First-principles data

r2SCAN meta-GGA gives Ta2PtSn3 (P3m1) a cell volume (78 atoms) of 1903 Å³.
DFT-LDA gives Zr3Ga (Pm-3m) a cell volume V of 76.92 Å³, a number of formula units Z of 1 and a volume per atom of 19.23 Å³.
DFT (PBE) gives Al2GaAs3 (I-4m2) a volume of the conventional unit cell of 283.5 Å³ and a number of formula units Z of 2.
PBE0 gives Sr2HfSi8O20 (I422) a conventional cell volume of 809.7 Å³, a number of formula units Z of 2 and a volume per atom of 13.06 Å³.
DFT (PBEsol) gives Rb3MnF6 (I4/mmm) a volume of the conventional unit cell (20 atoms) of 373.6 Å³ and a volume per atom of 18.68 Å³.
r2SCAN+rVV10 gives Sr4N2Cl5 (Immm) a cell volume (Z = 2) of 535.5 Å³ and a volume per atom of 24.34 Å³.
r2SCAN+rVV10 gives Ac4Ga2PN5 (C2/c) a cell volume (Z = 4) of 907.7 Å³.
MACE-MPA-0 (machine-learned potential) gives Pb5S2Se3 (I4/mmm) a unit cell volume of 581.8 Å³ and a number of atoms in the cell of 20.
MACE-MPA-0 (machine-learned potential) predicts that Pt2Co4NiIr3Al10 (Cm) has a volume of the conventional unit cell of 519.0 Å³ and a number of atoms in the cell of 40.
PET-MAD-S 1.6 (machine-learned potential) gives ZrIrIn5 (P4/mmm) a cell volume (7 atoms) of 153.3 Å³.
DFT (PBE) predicts that rhabdophane-type lanthanum orthophosphate has a volume of the unit cell (18 atoms) of 298.3 Å³.
r2SCAN meta-GGA gives Ag4TiSiTe6 (Cm) a unit cell volume (Z = 2) of 742.2 Å³.